Simulation summary

hexagonal InPtRh [P6₃/mmc]
functional: DFT (r2SCAN)
mean net atomic charge of Rh from Bader analysis: -0.35 e
mean net atomic charge of Pt from Bader analysis: -0.53 e
mean net atomic charge of In from Bader analysis: 0.88 e

monoclinic Ni₂Fe₂W [C2/m]
functional: DFT (r2SCAN)
site-resolved magnetic moment (W): -0.48 μB
site-resolved magnetic moment (Fe): 2.67 μB
site-resolved magnetic moment (Ni): 0.37 μB

hexagonal Al₅Sr₃ [P6₃/mmc]
functional: DFT (r2SCAN)
remark: metallic, and in good metals electrons carry most of the heat
B/G ratio: 1.40
longitudinal elastic wave velocity (vl): 5.16 km/s
shear sound velocity: 3.12 km/s
average speed of sound: 3.45 km/s
ΘD: 345 K
amorphous limit of the lattice thermal conductivity: 0.71 W m⁻¹ K⁻¹

NaMgInBr6 [P-31c]
functional: r2SCAN+rVV10
electric field gradient (EFG) Vzz at bromine nuclei: -21.5 ×10²¹ V/m²
Br-site field-gradient asymmetry parameter: 0.99
magnitude of e²qQ/h at the Br site: 160 MHz
position of the highest-frequency peak in the bromine NQR spectrum: 92.3 MHz

orthorhombic PtUGe [Imm2]
functional: DFT (r2SCAN)
largest on-site spin moment (sphere-integrated): 2.34 μB

La3YSc3AlO12 [P1]
functional: DFT (r2SCAN)
enthalpy of formation: -3.76 eV/atom

Mg4Pt3Au [P4/mmm], (101) surface, ending in half a plane of Pt over Mg and Pt
functional: DFT (r2SCAN)
direction-averaged surface stress (tensile positive): 1.3 N/m

hexagonal BiCa [P6₃/mmc]
functional: hybrid DFT (HSE06)
V/N: 34.9 Å3/atom

Dion–Jacobson Ta₂NdCsO₇ [P4/mmm], conduction electrons
functional: r2SCAN+SOC
thermopower at 900 K for a doping level of 1e+18 cm⁻³: -590 μV K⁻¹
thermopower at 900 K for a doping level of 1e+19 cm⁻³: -392 μV K⁻¹
thermopower at 900 K for a doping level of 1e+20 cm⁻³: -202 μV K⁻¹
thermopower at 900 K for a doping level of 1e+21 cm⁻³: -59 μV K⁻¹

NpP2 [P4/nmm]
functional: DFT (LDA)
theoretical Eg: 0.00 eV

LuCuS2 [P3m1], holes
functional: r2SCAN+SOC
maximum power factor divided by relaxation time at 300 K: 12 ×10¹⁰ W/(m K² s)
maximum power factor divided by relaxation time at 600 K: 36 ×10¹⁰ W/(m K² s)
maximum power factor divided by relaxation time at 900 K: 64 ×10¹⁰ W/(m K² s)

tetragonal Ga₃BP₄ [I-42m], at 12 GPa
functional: GLLB-SC
electron effective mass: 0.31 m0